First-principles data

Bi4V2O11 (Cm); r2SCAN meta-GGA; energy above the convex hull 17 meV atom⁻¹; cohesion energy 4.79 eV per atom; calculated density 7.64 g cm⁻³; formation energy with SOC -1.757 eV per atom
Ca3Al3NbSi2O14 (P321); r2SCAN meta-GGA; energy above the convex hull 17 meV atom⁻¹; cohesion energy 6.42 eV per atom; calculated density 3.49 g cm⁻³
Tm5(BO3)2F9 (C2/c); r2SCAN meta-GGA (remark: 4f levels left out); energy above the convex hull 17 meV atom⁻¹; calculated density 7.87 g cm⁻³
Li3Ho2YTe6 (C2/m); r2SCAN+rVV10 (remark: 4f levels left out); energy above the convex hull 0.0 meV atom⁻¹; calculated density 5.93 g cm⁻³; formation energy with SOC -1.509 eV per atom
La<sub>2</sub>Bi<sub>2</sub>Ti<sub>3</sub>O<sub>12</sub> (I4/mmm); r2SCAN meta-GGA; energy above the convex hull 2 meV atom⁻¹; cohesion energy 6.17 eV per atom; calculated density 7.12 g cm⁻³; formation energy with SOC -2.936 eV per atom
TlAgI<sub>2</sub> (I4/mcm); r2SCAN+rVV10; energy above the convex hull 0.0 meV atom⁻¹; cohesion energy 2.62 eV per atom; calculated density 7.14 g cm⁻³; formation energy with SOC -0.460 eV per atom
UNa2F6 (No. 147); r2SCAN+U; energy above the convex hull 0.0 meV atom⁻¹; calculated density 5.75 g cm⁻³ [experimental value: UNa2F6 (α, disordered fluorite type, Fm-3m): density 5.08 g/cm³ (X-ray density, X-ray diffraction)]
K<sub>2</sub>S<sub>2</sub> (potassium disulfide) (P-62m); r2SCAN+rVV10; energy above the convex hull 0.0 meV atom⁻¹; cohesion energy 3.12 eV per atom; calculated density 1.98 g cm⁻³ [experimental value: density 1.973 g/cm³]
RbYSnCl<sub>6</sub> (P312); r2SCAN+rVV10; energy above the convex hull 53 meV atom⁻¹; cohesion energy 3.95 eV per atom; calculated density 2.81 g cm⁻³; formation energy with SOC -2.107 eV per atom
InPbLiO4 (No. 74); r2SCAN meta-GGA; energy above the convex hull 11 meV atom⁻¹; cohesion energy 4.13 eV per atom; calculated density 6.88 g cm⁻³; formation energy with SOC -1.500 eV per atom
BeSb2F12 (P1); r2SCAN+rVV10; energy above the convex hull 0.0 meV atom⁻¹; cohesion energy 4.00 eV per atom; calculated density 4.26 g cm⁻³; formation energy with SOC -2.657 eV per atom
PdSe (palladium(II) selenide) (P4<sub>2</sub>/mbc); r2SCAN meta-GGA; energy above the convex hull 0.0 meV atom⁻¹; cohesion energy 3.70 eV per atom; calculated density 7.66 g cm⁻³ [experimental value: PdSe (P42/m): density 7.8 g/cm³]
MnPt<sub>3</sub>Se<sub>8</sub> (R-3m); r2SCAN+rVV10; energy above the convex hull 28 meV atom⁻¹; cohesion energy 4.10 eV per atom; calculated density 7.83 g cm⁻³; formation energy with SOC -0.469 eV per atom
AsS<sub>2</sub> (P2<sub>1</sub>); r2SCAN+rVV10; energy above the convex hull 18 meV atom⁻¹; cohesion energy 3.20 eV per atom; calculated density 3.39 g cm⁻³
Gd<sub>2</sub>V<sub>2</sub>O<sub>7</sub> (Fd-3m); r2SCAN+U; energy above the convex hull 61 meV atom⁻¹; calculated density 6.84 g cm⁻³
C<sub>8</sub>H<sub>8</sub>CuN<sub>10</sub>O<sub>4</sub> (P2<sub>1</sub>/c); r2SCAN+rVV10; energy above the convex hull 445 meV atom⁻¹; cohesion energy 4.65 eV per atom; calculated density 1.97 g cm⁻³
Ag<sub>3</sub>TaTe<sub>2</sub>Se<sub>2</sub> (Cmm2); r2SCAN+rVV10; energy above the convex hull 73 meV atom⁻¹; cohesion energy 3.86 eV per atom; calculated density 6.25 g cm⁻³; formation energy with SOC -0.322 eV per atom
SrGeS<sub>2</sub> (Pmc2<sub>1</sub>); r2SCAN meta-GGA; energy above the convex hull 68 meV atom⁻¹; cohesion energy 4.26 eV per atom; calculated density 3.96 g cm⁻³
SrP5 (P21); r2SCAN meta-GGA; energy above the convex hull 55 meV atom⁻¹; cohesion energy 3.61 eV per atom; calculated density 2.89 g cm⁻³
YbAl<sub>3</sub>(BO<sub>3</sub>)<sub>4</sub> (ytterbium aluminum borate) (R32); r2SCAN meta-GGA; energy above the convex hull 0.0 meV atom⁻¹; cohesion energy 6.60 eV per atom; calculated density 4.55 g cm⁻³; formation energy with SOC -3.022 eV per atom [experimental value: density 4.574 g/cm³]
Cs<sub>2</sub>NiMoSe<sub>4</sub> (Fddd); r2SCAN+rVV10; energy above the convex hull 0.0 meV atom⁻¹; cohesion energy 3.86 eV per atom; calculated density 4.90 g cm⁻³
CaCe<sub>2</sub>Se<sub>4</sub> (I-42d); r2SCAN+rVV10; energy above the convex hull 0.0 meV atom⁻¹; cohesion energy 5.35 eV per atom; calculated density 5.90 g cm⁻³
C<sub>10</sub>H<sub>20</sub>Cl<sub>2</sub>N<sub>2</sub>O<sub>2</sub>Si<sub>2</sub> (P2<sub>1</sub>/c); r2SCAN+rVV10; energy above the convex hull 230 meV atom⁻¹; cohesion energy 4.35 eV per atom; calculated density 1.48 g cm⁻³
C<sub>18</sub>H<sub>14</sub>N<sub>4</sub> (P-1); r2SCAN+rVV10; energy above the convex hull 281 meV atom⁻¹; cohesion energy 5.19 eV per atom; calculated density 1.47 g cm⁻³
MgMn<sub>3</sub>Te<sub>4</sub> (P-4m2); r2SCAN+rVV10; energy above the convex hull 25 meV atom⁻¹; cohesion energy 3.44 eV per atom; calculated density 4.61 g cm⁻³; formation energy with SOC -0.649 eV per atom
Y<sub>4</sub>(Te<sub>4</sub>O<sub>10</sub>)(SO<sub>4</sub>)<sub>4</sub> (P-1); r2SCAN meta-GGA; energy above the convex hull 0.0 meV atom⁻¹; cohesion energy 5.03 eV per atom; calculated density 4.07 g cm⁻³; formation energy with SOC -2.096 eV per atom
BeCN<sub>2</sub> (Cm); r2SCAN+rVV10; energy above the convex hull 117 meV atom⁻¹; cohesion energy 5.83 eV per atom; calculated density 2.30 g cm⁻³
Sr<sub>3</sub>Ni<sub>2</sub>O<sub>5</sub> (Immm); r2SCAN+U; energy above the convex hull 96 meV atom⁻¹; calculated density 5.64 g cm⁻³
NiSe2O5 (C2/c); r2SCAN+U; energy above the convex hull 0.0 meV atom⁻¹; calculated density 4.70 g cm⁻³
K2CaHgSb2 (Ibam); r2SCAN+rVV10; energy above the convex hull 34 meV atom⁻¹; cohesion energy 2.41 eV per atom; calculated density 4.51 g cm⁻³; formation energy with SOC -0.691 eV per atom
Cs2LiAmCl6 (Fm-3m); r2SCAN+rVV10; energy above the convex hull 0.0 meV atom⁻¹; cohesion energy 3.75 eV per atom; calculated density 4.19 g cm⁻³; formation energy with SOC -2.392 eV per atom
CsNa2P (Pmmn); r2SCAN+rVV10; energy above the convex hull 4 meV atom⁻¹; cohesion energy 2.07 eV per atom; calculated density 2.79 g cm⁻³